First-principles data

VWNi6 [Pmm2] was studied in DFT-r2SCAN, where its 11 component of the elastic stiffness tensor in Voigt notation equals 447 GPa, its 12 component of the elastic stiffness tensor in Voigt notation equals 139 GPa, its 13 component of the elastic stiffness tensor in Voigt notation equals 165 GPa, its 22 component of the elastic stiffness tensor in Voigt notation equals 454 GPa, its 23 component of the elastic stiffness tensor in Voigt notation equals 181 GPa and its 33 component of the elastic stiffness tensor in Voigt notation equals 417 GPa.
Within DFT-r2SCAN, tetragonal WFe<sub>3</sub>Pd<sub>4</sub> [I4/mmm, tetragonal] is found to have an enthalpy of formation of 0.04 eV/atom.
hexagonal CsAu<sub>5</sub>Ga<sub>9</sub> [P6<sub>3</sub>/mmc, hexagonal] was studied in DFT-r2SCAN, where its N(E<sub>F</sub>) with SOC equals 0.32 per eV per atom.
Within DFT-r2SCAN, tetragonal La<sub>2</sub>CoAgZn [P4/mmm, tetragonal] is found to have a shear modulus G of 23.3 GPa, an elastic modulus (E) of 61.6 GPa, a ν of 0.32, a mass per unit volume of 6.77 g/cm³, a bulk modulus B of 56.3 GPa and a universal elastic anisotropy index of 1.9.